DFT results

Q: What does GGA-PBEsol give for Sn8PtZn3 (space group Pm-3m, no. 221)?
A: The conventional cell volume (12 atoms) is 285.8 Å³.

Task: estimate the r²SCAN+rVV10 result for Mo2LiS4F (space group P3m1, no. 156).
Answer: conventional cell volume 257.8 Å³, number of formula units Z 2 and volume per atom 16.11 Å³

Q: What does r²SCAN+U give for AlCo2O4 (space group Imma, no. 74)?
A: The conventional cell volume (Z = 4) is 265.2 Å³.

Q: What does r²SCAN+rVV10 give for Hg2AgCsSi2Te6 (space group P-1, no. 2)?
A: The conventional cell volume is 855.1 Å³ and the number of formula units Z is 2.

Q: What does GGA-PBE give for Co2Pr2I (space group P6_3/mmc, no. 194)?
A: The conventional cell volume (Z = 2) is 245.6 Å³ and the volume per atom is 24.56 Å³.

Q: What does r²SCAN give for B2 MgAg (space group Pm-3m)?
A: The conventional cell volume (2 atoms) is 35.87 Å³.

Task: estimate the r²SCAN result for Co6Fe5Mn (space group Immm, no. 71).
Answer: conventional cell volume (24 atoms) 276.0 Å³

Task: estimate the r²SCAN result for germanium carbide (GeC) (space group P4_2/mnm, no. 136).
Answer: conventional cell volume (Z = 4) 100.2 Å³

Q: What does LDA give for InRh8 (space group I4/mmm, no. 139)?
A: The conventional cell volume (18 atoms) is 250.2 Å³ and the volume per atom is 13.90 Å³.

Task: estimate the r²SCAN+rVV10 result for AlBeCsTe3 (space group C2/c, no. 15).
Answer: conventional cell volume 3179 Å³ and number of atoms in the cell 96

Task: estimate the PET-MAD-S 1.6 (machine-learned potential) result for HfTiRu2O8 (space group P2/m).
Answer: conventional cell volume (12 atoms) 132.6 Å³ and volume per atom 11.05 Å³

Q: What does HSE06 give for cubic calcium hexafluorozirconate?
A: The conventional cell volume (Z = 4) is 624.4 Å³.